Simulation summary

We ran r2SCAN+rVV10 on amorphous (Ta2O5)0.281(ZrO2)0.438(Y2O3)0.156(Sc2O3)0.125 (remark: a learned potential made the glass) and found that its density is 6.36 g/cm³.
When CsV2CTe2 (P4/mmm) (double counting: fixed, bands: pbesol, kelvin: 600) is calculated with PBEsol+DMFT at 600 K with a fixed double counting, the magnetic ions' share of the states at the poorer edge of the gap by DMFT, taken as 0 if there is no gap or a wide band sets it is 0.00 %.
When Ti16N17 (P-6m2) is calculated with r2SCAN+rVV10, the shear modulus is 197 GPa and the Young's modulus is 483 GPa.
When ZnNiF4 (P-1) is calculated with r2SCAN+U, the elastic constant (C44) is 31.0 GPa, the elastic constant (C55) is 38.6 GPa, the elastic constant (C66) is 35.5 GPa, the elastic constant (C14) is -0.7 GPa, the elastic constant (C15) is 8.1 GPa and the elastic constant (C16) is -10.8 GPa.
We ran r2SCAN with HSE06 band edges on Ga vacancy in GaAl7N8 (Cm) (in the growth that favours it most) and found that its formation energy with Fermi level in mid gap is 6.58 eV.
We ran r2SCAN+rVV10 on Eu2H3I (P-3m1) and found that its density is 6.66 g/cm³, its energy above competing phases is -5 meV/atom and its cohesive energy is 3.24 eV/atom.
When Yb(H2PO2)3 (C2/m) is calculated with r2SCAN+rVV10, the sizes of spin moments (with spin-orbit coupling, Yb) is 0.87 μB and the net spin moment (with spin-orbit coupling) is 0.92 μB per formula unit.
We ran r²SCAN on SrMnS2 (P21/c) and found that its bulk modulus is 53 GPa.
We ran HSE06 on InZn2Sn (Fm-3m) (remark: without LO-TO splitting) and found that its highest zone-center phonon frequency is 95 cm-1.
When NiTiF6 (R-3) is calculated with r2SCAN+U, the elastic constant (C15) is -5.4 GPa.
When Mg6InGa (P4/mmm) is calculated with r²SCAN, the electrons per atom (filled shells, Ga 4p) is 3.5 and the band centre from the Fermi level (filled shells, Ga 4p) is -2.43 eV.
We ran HSE06 on a random alloy of B0.964Ga0.036As (F-43m) and found that its theoretical band gap with spin-orbit coupling is 1.72 eV, its theoretical gap bowing is 1.29 eV and its bowing with spin-orbit coupling is 1.35 eV.
We ran r2SCAN+rVV10 on Sb2SeS2 (R-3m) and found that its distance to the next valence band is 0.53 eV.
We ran r2SCAN with HSE06 band edges on the Ti_{Ta} defect in LaTa3O9 (C2/m) (Wyckoff position 4i (0.42, 0, 0.26), at the chemical potential limit that most favours the defect) and found that its formation energy with Fermi level at valence band top (charge -1) is 2.81 eV and its formation energy with Fermi level at valence band top (charge -2) is 6.84 eV.
When TiV3C2As2 (P3m1) is calculated with r²SCAN, the net magnetic moment is 0.00 μB/atom.
When cubic AlN (F-43m) is calculated with LDA, the mean electronic relative permittivity is 4.544, the long-wavelength refractive index (mean over directions) is 2.132 and the birefringence (extraordinary less ordinary index) is 0.000. As measured, AlN (F-43m) has an electronic permittivity of 4.2 (zinc blende). As measured, AlN (P63mc) has a refractive index of 2.15 (infrared).
When ordered HfRhCuIn0.5Al0.5 (P-4m2) is calculated with r²SCAN, the permittivity at 633 nm (ε1) is 0.29 and the permittivity at 633 nm (ε2) is 9.7.
When Cs2Cu3ZrF12 (R-3m) is calculated with r²SCAN, the effective density of valence states at 300 K is 5.3e+20 per cm³, the distance to the next valence band of its spin is 0.02 eV and the distance to the valence top of the other spin is 0.04 eV.
We ran PBEsol on ScHf3Zr (Cm) and found that its volume is 21.8 Å³/atom.
When a (1 0 0)-oriented surface of Au4Ag3In2 (C2/m) (8.8 Å thin film) is calculated with r²SCAN, the surface energy is 0.87 J/m2.
When SrCuAgAs2 (P4/nmm) is calculated with r²SCAN, the resistivity times mean free path along worst axis is 150 ×10⁻¹⁶ Ω m².
When ordered Sn0.2Ge0.8 (R3m) is calculated with OFR2, the theoretical band gap is 0.00 eV.
We ran r²SCAN on Y2MgIr2 (C2/c) and found that its plasma frequency is 2.19 eV, its rms Fermi velocity is 3.32 ×10⁵ m/s, its resistivity times mean free path is 37.6 ×10⁻¹⁶ Ω m², its lowest plasma frequency is 2.06 eV, its highest plasma frequency is 2.26 eV and its resistivity times mean free path along best axis is 33.8 ×10⁻¹⁶ Ω m².
When the (100) surface of HgZn4S3Se2 (Imm2) (3.9 Å film) is calculated with LDA, the surface energy is 0.45 J/m2.
When ZnNiRhO4 (Imma) is calculated with HSE06, the sizes of the largest moments within atomic spheres (Ni) is 1.62 μB and the sizes of the largest moments within atomic spheres (Rh) is 0.52 μB.
We ran r²SCAN on LiLaGeO4 (Pbcn) and found that its volume is 12.3 Å³/atom.
We ran r²SCAN on CaNi2Si (P63/mmc) and found that its shear modulus is 43.3 GPa, its Young's modulus is 112 GPa, its Poisson ratio is 0.29, its density is 4.61 g/cm³, its hydrostatic bulk modulus is 83.5 GPa and its universal anisotropy index is 1.9.
When ordered Sn0.5Si3.5C (Cm) (+0.8% equibiaxial strain in (001)) is calculated with PBEsol, the volume is 17.0 Å³/atom.
When CuGa3As2Se2 (P-4m2) is calculated with HSE06, the theoretical smallest direct gap is 0.940 eV.
We ran r²SCAN on Th2NbB6C3 (P6/mmm) and found that its states at Fermi level with spin-orbit coupling is 0.23 per eV per atom.
When CaAg4F7 (P-1) is calculated with r²SCAN, the states at the Fermi level is 0.087 per eV per atom.
When Nb2RuSi2 (P4/mbm) is calculated with r²SCAN, the states at the Fermi level is 0.18 per eV per atom.